Computed values

## La2RuC4 [Ibam]
r2SCAN results
optical dielectric constant (real part, 633 nm): 8.7
ε″(633 nm): 13

## Pd2Cu3Au [P4/mmm]
r2SCAN results
optical dielectric constant (real part, 633 nm): -10
ε″(633 nm): 16